CoAlSi (P21/m, No. 11); r2SCAN; cell volume V (6 atoms): 80.34 Å³